1. hexagonal NbN(10-10) grown on cubic Na2Te(110): r2SCAN+rVV10 (remark: this method failed a lab check: work of separation) W_sep 0.461 J/m^2